Simulation summary

We ran r2SCAN+rVV10 on O7 P2 Sn1 in P-1 and found that its unit cell volume (20 atoms) is 264.0 Å³. When Ru4Au5 in I4/mmm is calculated with HSE06, the unit cell volume (18 atoms) is 282.4 Å³. When WPtNi in Imm2 is calculated with PBEsol, the unit-cell volume is 81.55 Å³, the number of formula units Z is 2 and the volume per atom is 13.59 Å³. When SrZn4O5 in C2/m is calculated with rigid-ion Morse (force field), the volume of the unit cell is 220.5 Å³ and the number of atoms in the cell is 20. When Hf1 N8 Si5 in Pm is calculated with MACE-MPA-0 (machine-learned potential), the unit-cell volume is 161.2 Å³ and the number of atoms in the cell is 14. We ran PBEsol on W2MoO9 in P-3m1 and found that its cell volume V (Z = 1) is 164.0 Å³. We ran r2SCAN on V6AlSn in P4/mmm and found that its cell volume V (Z = 1) is 119.1 Å³. We ran r2SCAN+rVV10 on Zr2Al4C5 in R-3m and found that its unit cell volume (hexagonal axes) is 395.3 Å³ and its number of formula units Z is 3. When ordered CdGe0.5Si0.5Bi2 in I-4 is calculated with PET-MAD-S 1.6 (machine-learned potential), the conventional cell volume is 549.2 Å³, the number of atoms in the cell is 16 and the volume per atom is 34.33 Å³. We ran PBEsol on Mn2 Se4 Zn1 in Fd-3m and found that its volume of the unit cell (56 atoms) is 1143 Å³ and its volume per atom is 20.41 Å³. We ran MACE-MPA-0 (machine-learned potential) on γ-CuI and found that its cell volume V is 225.3 Å³ and its number of formula units Z is 4. We ran PBEsol, at 300 K with vibrations, on the crystal relaxed again in that on hexagonal HfB2 and found that its unit cell volume (Z = 1) is 29.49 Å³.